Computed values

compound, space group, method, optical reflectivity R at 450 nm [%], optical reflectivity R at 550 nm [%], optical reflectivity R at 633 nm [%], optical reflectivity R at 650 nm [%]
CaMgAgSn2, I-4m2, r²SCAN, 43, 49, 46, 45
La2Co2Br, P-6m2, r²SCAN, 42, 48, 43, 41
MnCo₂Zn, Imm2, r²SCAN, 50, 46, 51, 52
CaScPd, P4/nmm, r²SCAN, 40, 54, 60, 61